First-principles data

CdBeSSe (R3m); GGA-PBEsol; energy of formation: -0.7 eV per atom
WV₂Ru (Fm-3m); GGA-PBEsol; energy of formation: -0.2 eV per atom
BaSn(PO₄)₂ (R-3); r2SCAN meta-GGA; energy of formation: -2.6 eV per atom
antiperovskite La3InN (Pm-3m); r2SCAN meta-GGA; energy of formation: -1.0 eV per atom
EuAcBe₂Si₂ (P6₃/mmc); r2SCAN meta-GGA; energy of formation: -0.5 eV per atom
NaCrON (Pna2₁); r2SCAN meta-GGA; energy of formation: -1.3 eV per atom
ZrTiS₂ (P-6m2); r2SCAN meta-GGA; energy of formation: -1.7 eV per atom
InI (Fm-3m); r2SCAN+rVV10; energy of formation: -0.5 eV per atom [observed: InI (Cmcm): formation enthalpy -116.3 kJ/mol, or -0.6027 eV/atom (298 K)]
Cd2MgZnAs2I2 (Pm), 1 + 1 superlattice; GGA-PBEsol; energy of formation: -0.3 eV per atom
BaMg₂Sb₂ (P-3m1); r2SCAN meta-GGA (remark: doubtful: it includes the strain energy of another functional's geometry); energy of formation: -1.0 eV per atom
BaH₂ (P4/nmm); r2SCAN+rVV10; energy of formation: -0.6 eV per atom [observed: BaH2 (Pnma): formation enthalpy -171.2 kJ/mol, or -0.5915 eV/atom (298 K)]
Cs₂NaMoF₆ (Fm-3m); r2SCANh; energy of formation: -3.0 eV per atom
NiAuSn2 (P-3m1); r2SCAN meta-GGA; energy of formation: -0.2 eV per atom
LaMg₄Pd₂Pt₂ (I4/mmm); GGA-PBEsol; energy of formation: -0.8 eV per atom
Ta₈TeBr (Amm2); r2SCAN+rVV10; energy of formation: -0.1 eV per atom
GaIn₃Sb₄ (Amm2); GGA-PBEsol; energy of formation: -0.1 eV per atom
MnCu₃Ge₂ (P-3m1); r2SCAN+rVV10; energy of formation: 0.0 eV per atom
NaBa2AgH6 (Fm-3m); r2SCAN meta-GGA; energy of formation: -0.4 eV per atom
RuIrAgCu (P3m1); r2SCAN meta-GGA; energy of formation: 0.2 eV per atom
TiTaMo₃S₁₀ (Cm); r2SCAN meta-GGA; energy of formation: -1.1 eV per atom
NpCu4Al8 (I4/mmm); r2SCAN meta-GGA; energy of formation: -0.3 eV per atom
ZrTaSi (Ima2); r2SCAN meta-GGA; energy of formation: -0.7 eV per atom
Na₂CaPbO₄ (C2/m); r2SCAN meta-GGA; energy of formation: -1.9 eV per atom
CsKCoO3 (P21/m); HSE06 hybrid DFT; energy of formation: -1.3 eV per atom